Calculated properties

[r2SCAN] MoTi2Ge2 [P4/mbm]: formation enthalpy = -0.59 eV/atom
[BEEF-vdW] MgZn2In2O6 [R3m] (remark: doubtful: it includes the strain energy of another functional's geometry): formation enthalpy = -1.70 eV/atom
[r2SCAN] CuAgSe3 [C2/c]: formation enthalpy = -0.02 eV/atom
[r2SCAN] Ag2BiScSe4 [P2/m]: formation enthalpy = -0.77 eV/atom
[SevenNet-l3i5 (machine-learned potential)] Cu4RhPtMg2 [I4/mmm]: formation enthalpy = -0.28 eV/atom
[r2SCAN] ordered CdTe0.75S0.25 [P3m1]: formation enthalpy = -0.59 eV/atom
[r2SCAN] rock-salt ZrN [Fm-3m]: formation enthalpy = -1.94 eV/atom [experiment: formation enthalpy = -365.3 kJ/mol (fcc metal lattice, 298 K)]
[r2SCAN+rVV10] Ge3SiTe4 [R3m]: formation enthalpy = 0.03 eV/atom
[optB86b-vdW] In2GaAl2P5 [I-4m2] (remark: doubtful: it includes the strain energy of another functional's geometry): formation enthalpy = -0.41 eV/atom
[PBEsol] In3Mg4 [P6_3/m]: formation enthalpy = -0.08 eV/atom
[HSE06] Mn3CdO4 [R-3m] (remark: doubtful: it includes the strain energy of another functional's geometry): formation enthalpy = -1.63 eV/atom
[PBEsol] CuAuPt4Co2 [P4mm]: formation enthalpy = -0.05 eV/atom